Compound; Symmetry; Theory; Energy of formation [eV/atom]
SrAg3Au8; #160; DFT-r2SCAN; -0.2